According to r2SCAN, Ca4RhAg3 (R-3m) has a unit-cell volume (hexagonal axes, 24 atoms) of 565.3 Å³ and a volume per atom of 23.55 Å³.
At the r2SCAN level, PbCd4Te5 (I4/m) shows a unit-cell volume (Z = 2) of 588.8 Å³.
According to HSE06+D3, indium(I) iodide (No. 63) has a unit-cell volume (8 atoms) of 277.5 Å³.
At the SevenNet-l3i5 (machine-learned potential) level, calcium metavanadate (No. 12) shows a unit-cell volume (18 atoms) of 280.1 Å³ and a volume per atom of 15.56 Å³.
According to HSE06, MnP-type WP (Pnma) has a unit-cell volume (8 atoms) of 114.6 Å³.
At the PBE level, PbSi7C8 (P3m1) shows a unit-cell volume of 182.9 Å³ and a number of atoms in the cell of 16.
According to PBEsol, Co3Cu (No. 65) has a unit-cell volume (8 atoms) of 84.88 Å³.
At the r2SCAN level, NiRu2Ti (No. 119) shows a unit-cell volume (Z = 2) of 105.9 Å³.
According to HSE06, AlF6Fr2Na (No. 225) has a unit-cell volume (Z = 4) of 688.3 Å³ and a volume per atom of 17.21 Å³.
At the r²SCAN+rVV10 level, O7Ru2Ti (No. 62) shows a unit-cell volume (Z = 4) of 420.8 Å³ and a volume per atom of 10.52 Å³.
According to PBEsol, AlBP2 (No. 156) has a unit-cell volume of 63.15 Å³ and a number of atoms in the cell of 4.
At the r2SCAN level, BaCuO3Y (No. 15) shows a unit-cell volume (Z = 8) of 851.0 Å³.
At the rev-vdW-DF2 level, ClN (No. 216) shows a unit-cell volume of 137.5 Å³ and a number of formula units Z of 4.
According to r2SCAN, Cs3H5Pd (No. 127) has a unit-cell volume (Z = 2) of 419.0 Å³ and a volume per atom of 23.28 Å³.
At the PBEsol level, phenacite-type germanium(IV) nitride shows a unit-cell volume of 173.5 Å³ and a number of formula units Z of 2.
According to r2SCAN, fluorite-type lutetium dihydride has a unit-cell volume of 125.3 Å³ and a number of formula units Z of 4.
According to r2SCAN, CLiMg2Sc2Ti2 (No. 166) has a unit-cell volume (hexagonal axes, Z = 3) of 459.4 Å³.
According to r²SCAN+rVV10, Hf4Se7S (Cm) has a unit-cell volume of 605.5 Å³ and a number of atoms in the cell of 24.
At the r2SCAN level, Ag3HgTi4Zr4 (No. 107) shows a unit-cell volume (Z = 2) of 465.3 Å³ and a volume per atom of 19.39 Å³.
At the GFN1-xTB (tight binding) level, ordered Al0.75Ga0.25P (No. 215) shows a unit-cell volume (8 atoms) of 173.3 Å³ and a volume per atom of 21.66 Å³.
At the r²SCAN+rVV10 level, C16H10BrN4O3Re (No. 2) shows a unit-cell volume (70 atoms) of 807.1 Å³.
According to PBE+D3(BJ), Lu2SeS (P4/mmm) has a unit-cell volume of 81.03 Å³ and a number of atoms in the cell of 4.
According to r²SCAN+D3(BJ), Ba2HfO4 (I4/mmm) has a unit-cell volume (Z = 2) of 232.0 Å³.
According to MACE-MPA-0 (machine-learned potential), TiNb2MoO6 (R3) (remark: doubtful: it relaxed to a cell whose proportions differ from the given one's by over 8%) has a unit-cell volume (hexagonal axes, 30 atoms) of 365.4 Å³.
At the r²SCANh level, O47PtSb32 (No. 1) shows a unit-cell volume of 1386 Å³ and a number of atoms in the cell of 80.
According to optB88-vdW, MnP-type PdSi (Pnma) has a unit-cell volume (8 atoms) of 122.9 Å³.
According to PBEsol, GeN4SiZn2 (No. 6) has a unit-cell volume of 87.91 Å³, a number of atoms in the cell of 8 and a volume per atom of 10.99 Å³.
According to r²SCAN+U, Ga3I7U (No. 8) has a unit-cell volume of 963.2 Å³ and a number of atoms in the cell of 22.
At the MACE-MPA-0 (machine-learned potential) level, cubic molybdenum monocarbide shows a unit-cell volume (8 atoms) of 82.64 Å³.
According to SevenNet-0 (machine-learned potential), CsNO2 (P3121) has a unit-cell volume (12 atoms) of 254.1 Å³.
At the LDA level, fcc ruthenium metal shows a unit-cell volume of 52.93 Å³ and a number of atoms in the cell of 4.
According to r2SCAN, Ta3Mo3N4 (Cm) has a unit-cell volume (20 atoms) of 231.4 Å³.